HSE06 gives O12 Sc4 Zr3 [P-1] a lattice thermal conductivity along a at 300 K by the Boltzmann equation in HSE06 of 3.24 W/(m K), a lattice thermal conductivity along b at 300 K by the Boltzmann equation in HSE06 of 3.52 W/(m K), a lattice thermal conductivity along c at 300 K by the Boltzmann equation in HSE06 of 3.35 W/(m K), a free path beyond which half of the heat is carried at 300 K by the Boltzmann equation in HSE06 of 39.4 nm, a mean lattice thermal conductivity with one isotope of each element at 300 K by the Boltzmann equation in HSE06 of 3.45 W/(m K) and a share of the heat-carrying phonons' scattering that is by four-phonon collisions at 300 K by the Boltzmann equation in HSE06 of 14.5 %.